Computed values

monoclinic Cu₂HgSiSe₃S in Cm, #8, p-type conduction / r2SCAN+SOC (remark: The undoped crystal's own electrons and holes change the coefficient by 10 μV/K or more up to 10¹⁹ per cm³ at 600 K and up to 10²⁰ at 900 K, and the second set's often at heavier doping and lower temperature too. Those values, of which some even have their sign reversed, hang on the gap, and on giving electrons and holes the same relaxation time. r2SCAN usually makes a gap too narrow. HSE06 gives these bands a gap of 1.05 eV) / Seebeck coefficient at 300 K (doping 1e+18 per cm³) 539 μV/K / Seebeck coefficient at 300 K (doping 1e+19 per cm³) 347 μV/K / Seebeck coefficient at 300 K (doping 1e+20 per cm³) 182 μV/K / Seebeck coefficient at 300 K (doping 1e+21 per cm³) 82 μV/K
Ba3CrO6 in Cmc21, electrons / HSE06+SOC (remark: The electrons are so heavy that they may hop rather than move in bands, which the calculation assumes) / Seebeck coefficient at 300 K (doping 1e+18 per cm³) -762 μV/K / Seebeck coefficient at 300 K (doping 1e+19 per cm³) -564 μV/K / Seebeck coefficient at 300 K (doping 1e+20 per cm³) -366 μV/K / Seebeck coefficient at 300 K (doping 1e+21 per cm³) -172 μV/K